- RhPtAl2 (Fm-3m): hybrid DFT (HSE06) volume of the unit cell (Z = 4) 220.0 Å³
- Mg23Eu6Si (Fm-3m): PBE+U volume of the unit cell (120 atoms) 3263 Å³
- ScCo3B (Pm-3m, No. 221): hybrid DFT (HSE06) (remark: doubtful) volume of the unit cell 63.26 Å³, number of atoms in the cell 5
- InSbCl3I3 (P3): PBE+D3(BJ) volume of the unit cell 275.0 Å³, number of atoms in the cell 8
- NiTeSe (P3m1, No. 156): DFT (PBEsol) volume of the unit cell 58.12 Å³, number of atoms in the cell 3, volume per atom 19.37 Å³
- Ni4ZnPb (P-6m2, No. 187): PET-OMat-S (machine-learned potential) volume of the unit cell 80.93 Å³, number of formula units Z 1
- Ca2LaSbO6 (Pc, No. 7): DFT (r2SCAN) volume of the unit cell 273.0 Å³, number of atoms in the cell 20
- Li2MoTe2 (R-3c, No. 167): r2SCAN+rVV10 volume of the unit cell (hexagonal axes, Z = 36) 4372 Å³
- Zn2GeS4 (I-4, No. 82): DFT (r2SCAN) volume of the unit cell 290.1 Å³, number of formula units Z 2
- SrZnSi2O6 (R-3, No. 148): DFT (r2SCAN) volume of the unit cell (hexagonal axes, 30 atoms) 363.0 Å³, volume per atom 12.10 Å³
- Be2SSe (P-4m2, No. 115): DFT (PBEsol) volume of the unit cell 62.33 Å³, number of formula units Z 1, volume per atom 15.58 Å³
- WVSe3Te (P3m1, No. 156): HSE06+D3(BJ) volume of the unit cell 238.7 Å³, number of atoms in the cell 12
- InTaCl8 (P2, No. 3): PET-OMat-S+D3(BJ) (machine-learned potential) volume of the unit cell 278.2 Å³, number of atoms in the cell 10
- InPS4 (I-4): hybrid DFT (HSE06) volume of the unit cell 305.0 Å³, number of formula units Z 2
- MgZn4S5 (I-4m2, No. 119): DFT (r2SCAN) volume of the unit cell 403.2 Å³, number of formula units Z 2
- NaMgPd2Sb2 (P-4m2): DFT (r2SCAN) volume of the unit cell 128.5 Å³, number of formula units Z 1